Calculated properties

Sn in place of Si at the interface of ScSi(010) on Si(001), 1.69×10¹⁴ per cm²; HSE06 (remark: an idealized interface; the same calculation in r2SCAN failed its lab check); interfacial segregation energy (Si bulk reference) -0.04 eV; bulk-to-interface segregation energy ΔE_seg (ScSi bulk reference) -0.20 eV; energy to move the dopant from the silicon interior to the ScSi interior 0.16 eV
Er_Ti substitutional defect at the Si₀.₅Ge₀.₅(001)/C49-TiSi₂(010) interface, 2D concentration of 1.62×10¹⁴ atoms per cm²; HSE06 (remark: an idealized interface; the same calculation in r2SCAN failed its lab check); interface segregation energy relative to bulk C49-TiSi₂ -1.10 eV
NiSi₂(111)/Si(111) interface (type B) with Pt substituted for Ni, 2D concentration of 0.49×10¹⁴ atoms per cm²; r²SCAN (remark: an idealized interface; this method failed its lab check); bulk-to-interface segregation energy ΔE_seg (NiSi₂ bulk reference) -0.22 eV; change in n-type Schottky barrier height (doped − undoped) 0.00 eV
F as an interstitial at the interface of Si0.5Ge0.5 on Si(110), 1.19×10¹⁴ per cm²; r²SCAN (remark: the alloy is an ordered stand-in); interfacial segregation energy (Si bulk reference) -0.05 eV; bulk-to-interface segregation energy ΔE_seg (Si₀.₅Ge₀.₅ bulk reference) 0.01 eV; energy to move the dopant from the silicon interior to the Si₀.₅Ge₀.₅ interior -0.06 eV
Pt_Mo substitutional defect at the interface between MoSi₂(110) and Si(001), 2D concentration of 0.56×10¹⁴ atoms per cm²; r²SCAN (remark: another sort of site lies lower; an idealized interface; this method failed its lab check); bulk-to-interface segregation energy ΔE_seg (MoSi₂ bulk reference) -1.75 eV; change in n-type Schottky barrier height (doped − undoped) 0.02 eV
H as an interstitial at the interface of SiO2 on Si(110), graded model, 1.59×10¹⁴ per cm²; HSE06 (remark: another sort of site lies lower; an idealized interface; this method failed its lab check); interfacial segregation energy (Si bulk reference) -0.81 eV; electron potential energy step due to the dopant, SiO₂ side minus Si side -0.13 eV
Ni-site Ti at the interface of NiSi₀.₅Ge₀.₅(101̄) with Si₀.₅Ge₀.₅(111), 2D concentration of 1.88×10¹⁴ atoms per cm²; r²SCAN (remark: a lone dopant may differ; an idealized interface; this method failed its lab check); bulk-to-interface segregation energy ΔE_seg (NiSi₀.₅Ge₀.₅ bulk reference) -1.12 eV; change in n-type Schottky barrier height (doped − undoped) 0.18 eV
Nb in place of Ti at the interface of C49-TiSi2(010) on Si0.5Ge0.5(001), 1.62×10¹⁴ per cm²; HSE06 (remark: an idealized interface; the same calculation in r2SCAN failed its lab check); interface segregation energy relative to bulk C49-TiSi₂ -0.31 eV; change in n-type Schottky barrier height (doped − undoped) 0.04 eV
Zn in place of Ga at the interface of Pt(001) on GaN(0001), 0.71×10¹⁴ per cm²; r²SCAN (remark: the reference site may not be converged; an idealized interface; this method failed its lab check on Si and Ge); bulk-to-interface segregation energy ΔE_seg (GaN bulk reference) -0.60 eV
NiSi(101)/Si(111), Cu interstitial at the interface, 2D concentration of 0.97×10¹⁴ atoms per cm²; r²SCAN (remark: another sort of site lies lower; an idealized interface; this method failed its lab check); interfacial segregation energy (Si bulk reference) -1.69 eV; bulk-to-interface segregation energy ΔE_seg (NiSi bulk reference) -1.69 eV; change in n-type Schottky barrier height (doped − undoped) 0.13 eV
Er₃Si₅(112̄1)/Si(001), Cl interstitial at the interface, 2D concentration of 1.69×10¹⁴ atoms per cm²; r²SCAN (remark: another sort of site lies lower; a nearly equal site gives another shift; a lone dopant may differ; an idealized interface; this method failed its lab check); interfacial segregation energy (Si bulk reference) -3.91 eV; bulk-to-interface segregation energy ΔE_seg (Er₃Si₅ bulk reference) -2.00 eV; energy to move the dopant from the silicon interior to the Er₃Si₅ interior -1.91 eV; change in n-type Schottky barrier height (doped − undoped) -0.40 eV
substitutional C on the Si site at the C49-TiSi₂(010)/Si(001) interface, 2D concentration of 1.69×10¹⁴ atoms per cm²; HSE06 (remark: another sort of site lies lower; the contact is strongly strained; a lone dopant may differ; an idealized interface; the same calculation in r2SCAN failed its lab check); interfacial segregation energy (Si bulk reference) -0.60 eV; interface segregation energy relative to bulk C49-TiSi₂ -0.71 eV; E_seg(from bulk Si) − E_seg(from bulk C49-TiSi₂) 0.11 eV
Al in place of Si at the interface of NiSi(001) on Si(001), 1.12×10¹⁴ per cm²; HSE06 (remark: the contact is strongly strained; this method puts another site lower; an idealized interface; the same calculation in r2SCAN failed its lab check); interfacial segregation energy (Si bulk reference) -1.69 eV; bulk-to-interface segregation energy ΔE_seg (NiSi bulk reference) -0.13 eV; energy to move the dopant from the silicon interior to the NiSi interior -1.56 eV